First-principles data

Within r2SCAN, W4Ti3 [#42] is found to have a volume of the conventional unit cell (28 atoms) of 452.9 Å³.

Hf2LaNaO6 [#38] was studied in r2SCAN, where its volume of the unit cell (20 atoms) equals 271.5 Å³ and its volume per atom equals 13.57 Å³.

Within SevenNet-l3i5 (machine-learned potential), TiSi3O8 [P3] is found to have a unit cell volume of 216.3 Å³ and a number of formula units Z of 1.

Within PBEsol, B12SbP [R3m] is found to have a conventional cell volume (hexagonal axes) of 397.4 Å³ and a number of formula units Z of 3.

Within r²SCAN+D3(BJ), Sn2Cu2Ca [#12] is found to have a unit cell volume (10 atoms) of 206.7 Å³ and a volume per atom of 20.67 Å³.

Within HSE06, Ta3NbMo2 [P4/mmm] is found to have a conventional cell volume of 102.1 Å³ and a number of formula units Z of 1.

Cu3Pt [#221] was studied in SCAN, where its unit cell volume equals 49.24 Å³ and its number of formula units Z equals 1.

β-mercuric sulfide [#216] was studied in r²SCAN0, where its unit cell volume (Z = 4) equals 204.4 Å³.